Within r²SCAN, PuNaAsO [P4/nmm] is found to have an absolute local spin moment on Pu including SOC of 3.75 μB, an absolute local spin moment on As including SOC of 0.22 μB and a total spin mag. moment incl. SO coupling of 3.91 μB per formula unit.
Ta6NbMo5 [Cmmm] was studied in r²SCAN, where its calculated SOC-corrected band gap equals 0.00 eV.
Within HLE17, Zn4CdMgSe6 [P3m1] is found to have an effective mass of electrons of 0.17 mₑ.
Ga3W2Mo2Se11 [C2] was studied in an optimally tuned hybrid (PBE-based), where its tuned percentage of short-range HF exchange equals 4.8 % and its Wannier spread Ω of the orbital used for tuning equals 4.33 Å².
Within r²SCAN, VRhZn [P4/nmm] (-3% biaxial strain in the (001) plane) (remark: without LO-TO splitting) is found to have a maximum zone-center phonon frequency (no LO-TO splitting) of 354 cm-1.
Rh4CrMo [Amm2] was studied in r²SCAN, where its Mo 4d partial density of states at the Fermi level per eV per Mo atom equals 0.67, its Cr 3d partial density of states at the Fermi level per eV per Cr atom equals 0.81 and its Rh 4d partial density of states at the Fermi level per eV per Rh atom equals 0.86.
Within r2SCAN+rVV10, 3R-niobium disulfide [R3m] is found to have a mean atomic volume of 20 A^3/atom.
C2H10N2OTe3W [P21/c] was studied in r2SCAN+D3(BJ), where its effective mass of electrons equals 1.79 mₑ.
Within r2SCAN+rVV10, silver aluminum telluride [I-42d] is found to have a r2SCAN-BTE κl ∥ a at 300 K of 1.58 W/(m K), a b-axis lattice thermal conductivity at 300 K from the Boltzmann transport equation with r2SCAN of 1.58 W/(m K), a lattice thermal conductivity κL in the c direction at 300 K from the phonon BTE with the r2SCAN functional of 1.43 W/(m K), a Λ at κ_cum/κL = 0.5 (r2SCAN phonon BTE, 300 K) of 48.0 nm, a κL (avg., isotopically pure, 300 K, r2SCAN-BTE) of 1.53 W/(m K) and a four-phonon scattering fraction for heat-carrying modes at 300 K from the Boltzmann transport equation with r2SCAN of 26.0 %.
Within r2SCAN+rVV10, Sb2XeF14 [P-1] is found to have a number of electrons in occupied 2p states per F atom of 5.5 and a fluorine 2p band centre (filled states only, valence band top at zero) of -2.20 eV.
The neutral Rh self-interstitial (Rh_i) in RhLiSe2 [P-3m1] (36-site supercell) was studied in PBEsol, where its R at 589 nm equals 48.24 %, its refractive index n (λ = 589 nm) equals 3.288, its absorption index k at 589 nm equals 2.650 and its refractive index n (λ = 193 nm) equals 1.763.
Within r²SCAN, Co3GdB2 [P6/mmm] (remark: without LO-TO splitting) is found to have a maximum zone-center phonon frequency (no LO-TO splitting) of 594 cm-1.
Pt3MnMg2 [Cmmm] was studied in r²SCAN, where its ρλ along the worst axis equals 25.7 ×10⁻¹⁶ Ω m².
Cu(AsF6)F [Imma] was studied in r²SCAN, where its As–F nearest-neighbor distance equals 1.70 Å and its Cu–F nearest-neighbor distance equals 1.84 Å.
MgMnGa2O6 [R3] was studied in HSE06, where its calculated minimum vertical gap between the valence and conduction bands equals 4.20 eV.
Within r²SCAN, AuPd2Se3 [P-3m1] is found to have a Pd 4d partial density of states at the Fermi level per eV per Pd atom of 0.20, an Au 5d partial density of states at the Fermi level per eV per Au atom of 0.25 and a Se 4p partial density of states at the Fermi level per eV per Se atom of 0.27.